With r²SCAN+U, we obtain for Co4YBaO7 [Cc] an occupation n_2p per O atom of 5.2 and a centroid of the occupied O 2p PDOS (E_VBM = 0) of -3.32 eV.

With r²SCAN+U, we obtain for BaTb2NiO5 [Immm] an occupation n_2p per O atom of 5.1 and a centroid of the occupied O 2p PDOS (E_VBM = 0) of -2.44 eV.

Calculations on C22H46N6S2 [P-1] with r²SCAN+rVV10 yield an occupation n_3p per S atom of 4.5 and a centroid of the occupied S 3p PDOS (E_VBM = 0) of -1.01 eV.

With DFT (r2SCAN), we obtain for Pt6InBi [P4/mmm] an occupation n_6s per Bi atom of 1.8, a bismuth 6s band centre (filled states only, Fermi level at zero) of -11.61 eV, an occupation n_6p per Bi atom of 2.8 and a bismuth 6p band centre (filled states only, Fermi level at zero) of -5.70 eV.

With DFT (r2SCAN), we obtain for NpPtKS3 [Cmcm] an occupation n_3p per K atom of 6.0, a potassium 3p band centre (filled states only, Fermi level at zero) of -13.97 eV, an occupation n_5d per Pt atom of 8.7, a platinum 5d band centre (filled states only, Fermi level at zero) of -3.21 eV, an occupation n_6d per Np atom of 2.5 and an occupation n_5f per Np atom of 4.0.

Calculations on PaPdKTe3 [Cmcm] with r²SCAN+rVV10 yield an occupation n_3p per K atom of 6.0, a centroid of the occupied K 3p PDOS (E_VBM = 0) of -14.51 eV, an occupation n_4d per Pd atom of 9.4, a centroid of the occupied Pd 4d PDOS (E_VBM = 0) of -2.54 eV, an occupation n_6d per Pa atom of 3.0 and an occupation n_5f per Pa atom of 1.7.

Calculations on Y3In3Al2 [Cmcm] with DFT (r2SCAN) yield an occupation n_3p per Al atom of 2.2 and an aluminum 3p band centre (filled states only, Fermi level at zero) of -2.84 eV.

With r²SCAN+rVV10, we obtain for In2PtPd3Te6 [P-3m1] an occupation n_5p per In atom of 1.5, an occupation n_5s per Te atom of 1.8, a tellurium 5s band centre (filled states only, Fermi level at zero) of -11.88 eV, an occupation n_5p per Te atom of 4.1 and a tellurium 5p band centre (filled states only, Fermi level at zero) of -3.64 eV.

Calculations on AuAgY [I4mm] with DFT (r2SCAN) yield an occupation n_4d per Y atom of 2.3, an yttrium 4d band centre (filled states only, Fermi level at zero) of -2.64 eV, an occupation n_4d per Ag atom of 9.8, a silver 4d band centre (filled states only, Fermi level at zero) of -5.22 eV, an occupation n_5d per Au atom of 9.6 and a gold 5d band centre (filled states only, Fermi level at zero) of -4.88 eV.

With DFT (r2SCAN), we obtain for SnZr3C2 MAX phase an occupation n_4d per Zr atom of 2.9, an occupation n_5s per Sn atom of 1.5, a tin 5s band centre (filled states only, Fermi level at zero) of -7.67 eV, an occupation n_5p per Sn atom of 2.8, a tin 5p band centre (filled states only, Fermi level at zero) of -3.01 eV and an occupation n_2p per C atom of 3.3.

Calculations on TiZrSc [P-6m2] with DFT (r2SCAN) yield an occupation n_3d per Sc atom of 2.0, a scandium 3d band centre (filled states only, Fermi level at zero) of -1.05 eV, an occupation n_4d per Zr atom of 3.1, a zirconium 4d band centre (filled states only, Fermi level at zero) of -1.26 eV, an occupation n_3d per Ti atom of 2.9 and a titanium 3d band centre (filled states only, Fermi level at zero) of -0.88 eV.

Calculations on C7H4FeN3O2S2 [P-1] with r²SCAN+rVV10 yield an occupation n_2p per N atom of 3.2, a centroid of the occupied N 2p PDOS (E_VBM = 0) of -5.87 eV, an occupation n_1s per H atom of 0.7, a centroid of the occupied H 1s PDOS (E_VBM = 0) of -5.90 eV, an occupation n_3p per S atom of 4.0 and a centroid of the occupied S 3p PDOS (E_VBM = 0) of -2.99 eV.

Calculations on InAgMg6 [P-6m2] with DFT (r2SCAN) yield an occupation n_4d per Ag atom of 9.9, a silver 4d band centre (filled states only, Fermi level at zero) of -5.22 eV, an occupation n_5s per In atom of 1.7, an indium 5s band centre (filled states only, Fermi level at zero) of -5.94 eV, an occupation n_5p per In atom of 3.8 and an indium 5p band centre (filled states only, Fermi level at zero) of -2.82 eV.

Calculations on NbTi5 [Amm2] with DFT (r2SCAN) yield an occupation n_3d per Ti atom of 2.9, a titanium 3d band centre (filled states only, Fermi level at zero) of -1.17 eV, an occupation n_4d per Nb atom of 4.5 and a niobium 4d band centre (filled states only, Fermi level at zero) of -1.62 eV.

With DFT (r2SCAN), we obtain for ordered Mg0.5Zn0.5Ni [Fm-3m] an occupation n_3d per Ni atom of 9.1, a nickel 3d band centre (filled states only, Fermi level at zero) of -1.81 eV, an occupation n_3d per Zn atom of 10 and a zinc 3d band centre (filled states only, Fermi level at zero) of -7.26 eV.

With r²SCAN+rVV10, we obtain for ordered SiSe0.5S1.5 [Cm] an occupation n_3p per Si atom of 2.2, an occupation n_4p per Se atom of 4.4, a centroid of the occupied Se 4p PDOS (E_VBM = 0) of -2.16 eV, an occupation n_3p per S atom of 4.5 and a centroid of the occupied S 3p PDOS (E_VBM = 0) of -2.74 eV.

With DFT (r2SCAN), we obtain for Ti5RhGa6 [Immm] an occupation n_3d per Ti atom of 2.9, a titanium 3d band centre (filled states only, Fermi level at zero) of -1.62 eV, an occupation n_4d per Rh atom of 8.3, a rhodium 4d band centre (filled states only, Fermi level at zero) of -2.81 eV, an occupation n_4s per Ga atom of 1.1 and a gallium 4s band centre (filled states only, Fermi level at zero) of -7.15 eV.

Calculations on PtBa3 [Cmcm] with r²SCAN+rVV10 yield an occupation n_5p per Ba atom of 6.0, a barium 5p band centre (filled states only, Fermi level at zero) of -14.36 eV, an occupation n_5d per Pt atom of 9.5 and a platinum 5d band centre (filled states only, Fermi level at zero) of -2.91 eV.

Calculations on SnPdMg3 [Pmma] with DFT (r2SCAN) yield an occupation n_4d per Pd atom of 9.7, a palladium 4d band centre (filled states only, Fermi level at zero) of -3.38 eV, an occupation n_5s per Sn atom of 1.7, a tin 5s band centre (filled states only, Fermi level at zero) of -7.39 eV, an occupation n_5p per Sn atom of 3.7 and a tin 5p band centre (filled states only, Fermi level at zero) of -2.95 eV.

Calculations on SnFe4Sb12 [Im-3] with DFT (r2SCAN) yield an occupation n_5s per Sb atom of 1.7, an antimony 5s band centre (filled states only, Fermi level at zero) of -9.29 eV, an occupation n_5p per Sb atom of 3.3 and an antimony 5p band centre (filled states only, Fermi level at zero) of -3.11 eV.

Calculations on HgSrF6 [R-3m] with DFT (r2SCAN) yield an occupation n_5d per Hg atom of 9.3, a centroid of the occupied Hg 5d PDOS (E_VBM = 0) of -5.61 eV, an occupation n_2p per F atom of 5.6 and a centroid of the occupied F 2p PDOS (E_VBM = 0) of -2.06 eV.

With DFT (r2SCAN), we obtain for ordered Hf0.75Ti0.25C [Pm-3m] an occupation n_5d per Hf atom of 2.8, an occupation n_3d per Ti atom of 2.6, a titanium 3d band centre (filled states only, Fermi level at zero) of -2.67 eV, an occupation n_2p per C atom of 3.3 and a carbon 2p band centre (filled states only, Fermi level at zero) of -2.86 eV.

Calculations on Cu2LaSi [P63/mmc] with DFT (r2SCAN) yield an occupation n_5d per La atom of 2.3, a lanthanum 5d band centre (filled states only, Fermi level at zero) of -2.15 eV, an occupation n_4f per La atom of 0.2, a lanthanum 4f band centre (filled states only, Fermi level at zero) of -2.02 eV, an occupation n_3d per Cu atom of 9.7 and a copper 3d band centre (filled states only, Fermi level at zero) of -3.62 eV.

With r²SCAN+rVV10, we obtain for VBiPb2O6 [P21/c] an occupation n_6s per Pb atom of 1.8, a centroid of the occupied Pb 6s PDOS (E_VBM = 0) of -5.53 eV, an occupation n_6p per Pb atom of 1.0, a centroid of the occupied Pb 6p PDOS (E_VBM = 0) of -3.15 eV, an occupation n_6s per Bi atom of 1.7 and a centroid of the occupied Bi 6s PDOS (E_VBM = 0) of -8.21 eV.